Computed values

crystal; symmetry; method; result
trigonal K3Zn2PdF9; P-3m1, no. 164; r²SCAN; "minimum Zn–F interatomic distance 2.01 Å; minimum Pd–F interatomic distance 2.16 Å; minimum K–F interatomic distance 2.89 Å"
tetragonal Ti5Ga2Sb; I4/mcm, no. 140; r²SCAN; "Ga–Ga nearest-neighbor distance 2.64 Å; minimum Ti–Ga interatomic distance 2.65 Å; minimum Ti–Sb interatomic distance 2.82 Å"
orthorhombic Cs2PdBr3F; Amm2, no. 38; r²SCAN+rVV10; "minimum Pd–F interatomic distance 2.04 Å; minimum Pd–Br interatomic distance 2.40 Å; minimum Cs–F interatomic distance 3.07 Å"
monoclinic Li3Gd(BO3)2; P2_1/c, no. 14; r²SCAN; "minimum B–O interatomic distance 1.37 Å; minimum Li–O interatomic distance 1.87 Å; minimum Gd–O interatomic distance 2.32 Å"